With r²SCAN+rVV10, we obtain for a-AlYO (atomic ratio Al:Y:O = 25:15:60) (remark: a learned potential made the glass) a harmonic heat capacity (100 K) of 0.209 J/(g K), a harmonic heat capacity (150 K) of 0.337 J/(g K), a harmonic heat capacity (200 K) of 0.443 J/(g K), a harmonic heat capacity (250 K) of 0.526 J/(g K), a harmonic heat capacity (300 K) of 0.589 J/(g K) and a harmonic heat capacity (400 K) of 0.674 J/(g K).